First-principles data

Crystal & Space group & System & Method & Migration energy for three-dimensional diffusion [eV] \\
\hline
bixbyite lanthanum sesquioxide & - & La$_{i}$ diffusion, ion charge: 3, path: the easiest that leads in all three directions & r2SCAN on a learned potential's paths & 1.23 \\
Ca$_2$SnGe$_2$ & P4/mbm & Ca vacancy migration, path: the easiest that leads in all three directions & r2SCAN on a learned potential's paths & 2.30 \\